First-principles data

formula	theory	remark	result
Ni13In9	DFT (r2SCAN)	-	volume change on forming from the elements -14.57 %; heat of formation -268.0 kJ/mol; energy above competing phases 118.4 kJ/mol
crystalline Co<sub>2</sub>Zn<sub>11</sub>	DFT (r2SCAN)	-	volume change on forming from the elements -4.39 %; heat of formation -87.8 kJ/mol; energy above competing phases -32.0 kJ/mol; Young's modulus 148.700 GPa; bulk modulus 115.3 GPa; shear modulus 57.8 GPa
Cu3Sn with Ag on 6 of 30 Cu sites and Zn on 1 of 10 Sn sites	DFT (r2SCAN)	it fails the test of stability	volume change on forming from the elements -7.13 %; heat of formation 0.0210 eV/atom; energy above competing phases 0.050 eV/atom
Cu3Sn with Ag on 6 of 30 Cu sites	DFT (r2SCAN)	-	volume change on forming from the elements -7.83 %; heat of formation 0.0238 eV/atom; energy above competing phases 0.050 eV/atom
crystalline Au<sub>7</sub>In<sub>3</sub>	DFT (r2SCAN)	-	volume change on forming from the elements -4.80 %; heat of formation -164 kJ/mol; energy above competing phases -3.4 kJ/mol
crystalline Fe<sub>4</sub>Al<sub>13</sub>	DFT (r2SCAN)	-	volume change on forming from the elements -6.60 %; heat of formation -313.3 kJ/mol; energy above competing phases -98.4 kJ/mol; Young's modulus 211.000 GPa; bulk modulus 136.0 GPa; shear modulus 85.0 GPa
PtAl with Sb on 1 of 12 Al sites	DFT (r2SCAN)	it fails the test of stability	volume change on forming from the elements -8.19 %; heat of formation -0.997 eV/atom; energy above competing phases 0.064 eV/atom
CuSn alloyed with Pd at 1 of 10 Cu positions and Zn at 5 of 10 Sn positions	DFT (r2SCAN)	it fails the test of stability	volume change on forming from the elements -5.55 %; heat of formation -0.0326 eV/atom; energy above competing phases 0.099 eV/atom
Cu<sub>4</sub>Al (Cu → Pt substitution at 2 of 16 Cu sites)	DFT (r2SCAN)	-	volume change on forming from the elements 0.483 %; heat of formation -0.228 eV/atom; energy above competing phases 0.083 eV/atom
crystalline CuSn	DFT (r2SCAN)	-	volume change on forming from the elements -4.72 %; heat of formation -10.00 kJ/mol; energy above competing phases -3.2 kJ/mol
Ni<sub>3</sub>Sn (Sn → Pb substitution at 2 of 6 Sn sites)	DFT (r2SCAN)	it fails the test of stability	volume change on forming from the elements -15.2 %; heat of formation -0.0462 eV/atom; energy above competing phases 0.064 eV/atom
Ni<sub>3</sub>In<sub>7</sub> alloyed with Pd at 2 of 6 Ni positions and Zn at 6 of 14 In positions	DFT (r2SCAN)	it fails the test of stability	volume change on forming from the elements -3.83 %; heat of formation -0.1695 eV/atom; energy above competing phases 0.1194 eV/atom
Au<sub>5</sub>Sn (Sn → Zn substitution at 1 of 4 Sn sites)	DFT (r2SCAN)	-	volume change on forming from the elements -3.24 %; heat of formation -0.0380 eV/atom; energy above competing phases 0.035 eV/atom
Ni<sub>5</sub>Sb<sub>2</sub> alloyed with Zn at 10 of 20 Ni positions and In at 2 of 8 Sb positions	DFT (r2SCAN)	it fails the test of stability	volume change on forming from the elements -12.0 %; heat of formation -0.0962 eV/atom; energy above competing phases 0.13 eV/atom
Cu<sub>3</sub>Sn alloyed with Ni at 3 of 30 Cu positions and Bi at 3 of 10 Sn positions	DFT (r2SCAN)	it fails the test of stability	volume change on forming from the elements -10.21 %; heat of formation 0.0424 eV/atom; energy above competing phases 0.0937 eV/atom
crystalline NiSn	DFT (r2SCAN)	-	volume change on forming from the elements -10.7 %; heat of formation -52.6 kJ/mol; energy above competing phases -3.6 kJ/mol
Au<sub>3</sub>In<sub>2</sub> alloyed with Zn at 5 of 12 Au positions and Ga at 4 of 8 In positions	DFT (r2SCAN)	it fails the test of stability	volume change on forming from the elements 2.95 %; heat of formation -0.169 eV/atom; energy above competing phases 0.073 eV/atom
Cu<sub>6</sub>Sn<sub>5</sub> alloyed with Ni at 4 of 12 Cu positions and Al at 5 of 10 Sn positions	DFT (r2SCAN)	it fails the test of stability	volume change on forming from the elements -2.69 %; heat of formation -0.1923 eV/atom; energy above competing phases 0.1140 eV/atom
Ni<sub>3</sub>Sn<sub>4</sub> alloyed with Cu at 4 of 9 Ni positions and Zn at 1 of 12 Sn positions	DFT (r2SCAN)	-	volume change on forming from the elements -8.89 %; heat of formation -0.1367 eV/atom; energy above competing phases 0.0257 eV/atom
Pd<sub>3</sub>In<sub>7</sub> alloyed with Ni at 2 of 6 Pd positions and Sn at 1 of 14 In positions	DFT (r2SCAN)	-	volume change on forming from the elements -7.78 %; heat of formation -0.371 eV/atom; energy above competing phases -0.0019 eV/atom
Ag<sub>9</sub>In<sub>4</sub> alloyed with Au at 7 of 36 Ag positions and Sn at 3 of 16 In positions	DFT (r2SCAN)	-	volume change on forming from the elements -5.59 %; heat of formation -0.0823 eV/atom; energy above competing phases 0.041 eV/atom
PdAl<sub>2</sub> (Pd → Fe substitution at 1 of 7 Pd sites)	DFT (r2SCAN)	-	volume change on forming from the elements 9.96 %; heat of formation -0.5422 eV/atom; energy above competing phases 0.0777 eV/atom
NiAl (Al → Pb substitution at 5 of 10 Al sites)	DFT (r2SCAN)	it fails the test of stability	volume change on forming from the elements -4.48 %; heat of formation -0.147 eV/atom; energy above competing phases 0.24 eV/atom
Pt<sub>3</sub>In<sub>2</sub> (In → Ga substitution at 2 of 8 In sites)	DFT (r2SCAN)	-	volume change on forming from the elements -3.91 %; heat of formation -0.610 eV/atom; energy above competing phases -0.020 eV/atom